Calculated properties

Within r²SCAN shifted to the HSE06 gap + SOC, K2Po(OH)6 (R-3) is found to have a refractive index at 589 nm (across c) of 1.86 and a refractive index at 589 nm (along c) of 1.87.

tetragonal CdZnGe2As4 (I-4) was studied in r²SCAN + SOC (remark: The undoped crystal's own electrons and holes change the coefficient by 10 μV/K or more up to 10¹⁹ per cm³ at 600 K and up to 10¹⁹ at 900 K, and the second set's often at heavier doping and lower temperature too. Those values, of which some even have their sign reversed, hang on the gap, and on giving electrons and holes the same relaxation time. r2SCAN usually makes a gap too narrow. HSE06 gives these bands a gap of 0.69 eV), where its undoped Seebeck coefficient with scattering by density of states (300 K) equals -386 μV/K, its undoped Seebeck coefficient with scattering by density of states (600 K) equals -173 μV/K and its undoped Seebeck coefficient with scattering by density of states (900 K) equals -111 μV/K.

Within r²SCAN (on a learned potential's structures, which DFT didn't relax again where its forces were small, with any size correction from that potential's own relaxations), orthorhombic BaTe2O6 (Cmcm) is found to have a migration barrier for interstitial Cu along the easiest path of 0.261 eV.

Cs2RbCa2Cl7 (I4/mmm) was studied in r²SCAN+rVV10, where its nearest neighbours (Ca–Cl) equals 2.67 Å, its nearest neighbours (Cs–Cl) equals 3.41 Å and its nearest neighbours (Rb–Cl) equals 3.70 Å.